First-principles data

SrCa3Pd intermetallic in Amm2, #38 by DFT (r2SCAN) => hull distance 45 meV atom⁻¹, cohesive energy per atom 2.73 eV/atom, DOS(EF) 0.71 per eV per atom, Sommerfeld constant without mass enhancement 8.40 mJ/(mol K²), D_calc 2.81 g/cm³